Calculated properties

Compound & Space group & System & Functional & Calculated direct gap Eg,dir [eV] \\
\hline
Ba2MgSeO6 & No. 225 & (110) surface, thickness t = 11.2 Å & hybrid DFT (HSE06) & 2.710 \\
potassium rubidium thallium chloride KRb2TlCl6 & No. 148 & - & DFT (r2SCAN) & 3.007 \\
Ca2LuAgTe4 & P2/m & - & r2SCAN0 & 2.532 \\
Hg4BeSe2Te3 & Imm2 & - & hybrid DFT (HSE06) & 0.188 \\